Compound & Symmetry & Functional & Frequency ω of the strongest infrared-active mode [cm-1] & IIR of the strongest band [km/mol] & Total IR intensity [km/mol] & Wavenumber of the highest-lying longitudinal polar phonon [cm-1] \\
\hline
CuC4ONH7Cl & No. 12 & r2SCAN+rVV10 and r2SCAN & 2073 & 1260 & 2124 & 3145 \\